Calculated properties

[r²SCAN] orthorhombic IrB2 in Pmmn, #59, (1 0 0) surface plane, 7.8 Å slab: electron work function = 5.24 eV
[r²SCAN] monoclinic Sc2In3Ga3N8 in Cm, #8, neutral N vacancy (site 6 of 8), supercell size: 32 atoms (remark: doubtful): M_tot per cell = 0.125 μB, highest spin moment of any atom = 0.010 μB
[r²SCAN] Ba2Au5Zn5 in Amm2: Ba-5d N(EF) per eV per Ba atom = 0.83, Au-5d N(EF) per eV per Au atom = 0.057, Zn-3d N(EF) per eV per Zn atom = 0.007
[r²SCAN] orthorhombic YNi2In in Pmma, #51: E_form = -0.47 eV per atom
[HSE06] FrNa2Bi in Pmmn: calculated band gap = 0.20 eV
[r²SCAN] orthorhombic YScS3 in Pnma, #62, (1 2 1) surface plane, S termination above 2 S, S and S: surface formation energy = 0.71 J m⁻²
[r²SCAN+rVV10] orthorhombic SrLuCuS3 in Cmcm, #63: E_form = -1.94 eV per atom
[r²SCAN] orthorhombic NaH2PO4·H2O in Pna21, #33: strongest infrared line wavenumber = 2829 cm⁻¹, intensity of the strongest IR band = 1966 km/mol, total IR intensity = 11710 km/mol, maximum polar LO phonon wavenumber = 3655 cm⁻¹
[HSE06] orthorhombic Ag2CdGeSe4 in Pna21, #33: calculated min. direct gap = 1.23 eV, volumetric mass density = 5.56 g/cc, energy relative to competing phases = -19 meV per atom
[r²SCAN] hexagonal V5Ru3B12 in P-6m2, #187, (10-18) surface plane: surface formation energy = 2.61 J m⁻²
[HSE06] BaCaSb in P4/nmm (remark: doubtful: it includes the strain energy of another functional's geometry): E_form = -0.92 eV per atom
[r²SCAN] monoclinic WTa4 in C2/m, #12: DOS within ~0.2 eV of EF = 1.006 states/eV per atom